Compound, Symmetry, Theory, Remark, Result
MnFe₃GeTe₂, No. 194, r²SCAN, the magnetic order is undecided, maximum local moment m_max 4.30 μB; magnetization 0.29 T; abs(P(E_F)) 10 %; E(lowest non-FM order) − E(FM) -5 meV per magnetic atom
CrCoIrPdPtZn₃, No. 99, r²SCAN, -, maximum local moment m_max 2.82 μB; magnetization 0.29 T; abs(P(E_F)) 11 %; E(lowest non-FM order) − E(FM) -50 meV per magnetic atom
Ca₂NiMoO₆, No. 2, r2SCAN+U, -, maximum local moment m_max 1.67 μB; magnetization 0.00 T; E(lowest non-FM order) − E(FM) -6 meV per magnetic atom
Ca₁₅AgO₁₆, No. 12, r2SCAN0, the magnetic order is undecided, maximum local moment m_max 0.45 μB; magnetization 0.03 T; E(lowest non-FM order) − E(FM) 0.0 meV per magnetic atom